## VRe7 (space group P4/mmm)
DFT (PBEsol) results
unit-cell volume (Z = 1): 115.4 Å³